Within r2SCAN+U+rVV10, RbCrVI6 [P312] is found to have an energy above hull of 46 meV/atom, a density of 4.34 g/cm³ and a formation energy with spin-orbit coupling of -0.829 eV/atom.
YIn3Te6 [P21/m] was studied in r2SCAN+rVV10, where its energy above hull equals 80 meV/atom, its cohesive energy equals 3.39 eV/atom, its density equals 6.43 g/cm³ and its formation energy with spin-orbit coupling equals -0.653 eV/atom.